DFT results

[r2SCAN] magnesium mercury selenide Mg3HgSe4 [#215]: total spin moment = 0.00 μB/formula unit
[r2SCAN] ScLiH2O [#187]: total spin moment = 0.00 μB/formula unit
[PBE+U] MnF3 [C2/m]: total spin moment = 0.00 μB/formula unit
[r2SCAN+rVV10] cubic potassium hexachlorotellurate [#225]: total spin moment = 0.00 μB/formula unit
[r2SCAN+U] Mo8Ca7SrBa8F56 [#1] (remark: the magnetic order is undecided): total spin moment = 24.0 μB/formula unit
[HSE06] mercury zinc telluride HgZn2Te3 [#44]: total spin moment = 0.00 μB/formula unit
[r2SCAN] gallium aluminum phosphide GaAl2P3 [#9]: total spin moment = 0.00 μB/formula unit
[r2SCAN] FeRh4 [I4/m] (remark: not the ground state): total spin moment = 4.19 μB/formula unit